Calculated properties

crystal	space group	theory	cell volume per atom [Å³/atom]
Sc2PdAl	Fm-3m	DFT-r2SCAN	18.8